Compound  Symmetry  Method  Remark  Result
NbV2MoSe6  R3  PBEsol  doubtful  unit-cell volume (hexagonal axes) 568.9 Å³; number of atoms in the cell 30
ordered BeCdZn0.5Hg0.5S3  Cm, #8  HSE06  -  cell volume (24 atoms) 496.1 Å³